Computed values

| Compound | Space group | Functional | B_static [GPa] | Bulk modulus B at 0 K [GPa] | Bulk modulus B at 300 K [GPa] | Cp(300 K) [J/(mol K)] | Specific heat c at T = 300 K [J g⁻¹ K⁻¹] | lab value |
|---|---|---|---|---|---|---|---|---|
| BaAgSeF | P4/nmm, #129 | r²SCAN | 52 | 51 | 48 | 99.2 | 0.290 | - |
| β-magnesium pyrovanadate (Mg2V2O7) | - | r²SCAN | 86 | 82 | 74 | 201 | 0.767 | heat capacity 203.47 J/(mol K) (triclinic, 298 K) |